First-principles data

crystal	space group	method	result
MnNp3N6	Cmc21	r²SCAN	cell volume V (40 atoms) 540.4 Å³
lithium bifluoride	I4/mcm, tetragonal	PET-OMAD-S (machine-learned potential)	cell volume V 122.8 Å³; number of formula units Z 4
Au2In2Se3Te	C2, monoclinic	GGA-PBEsol	cell volume V (16 atoms) 430.0 Å³
indium monosulfide	I4/mmm, tetragonal	WC	cell volume V 173.2 Å³; number of atoms in the cell 8; volume per atom 21.65 Å³
AlLaSe2	P21, monoclinic	rMS-RPBEl	cell volume V (8 atoms) 202.0 Å³
O3PrTi	R-3c, rhombohedral	MACE-MPA-0 (machine-learned potential)	cell volume V (hexagonal axes, Z = 6) 370.7 Å³
La2Ni3IrSn4	P-4m2	r²SCAN	cell volume V 207.1 Å³; number of formula units Z 1
Mg3O2Se	Cmcm, orthorhombic	r2SCAN+rVV10	cell volume V 2123 Å³; number of formula units Z 24
P2Ru2Y	I4/mmm, tetragonal	GGA-PBEsol	cell volume V 152.5 Å³; number of formula units Z 2; volume per atom 15.25 Å³
titanium dioxide	P6222, hexagonal	PET-OMat-S (machine-learned potential)	cell volume V 182.1 Å³; number of atoms in the cell 9
Ca3Hg	Pnma	r²SCAN	cell volume V (Z = 4) 565.1 Å³
O5SrTiV	C2/c, monoclinic	r2SCAN+U	cell volume V 415.0 Å³; number of atoms in the cell 32
BrHSeZr	R3m, rhombohedral	rev-vdW-DF2	cell volume V (hexagonal axes) 227.4 Å³; number of formula units Z 3
NaLaRu2O6	P4/mmm	GGA-PBE	cell volume V (Z = 1) 121.3 Å³
BaINSr	P63mc, hexagonal	PET-OMAD-S (machine-learned potential)	cell volume V 226.3 Å³; number of formula units Z 2
orthorhombic inverse perovskite Ca3OSi	Pnma, orthorhombic	r²SCAN	cell volume V (Z = 4) 417.9 Å³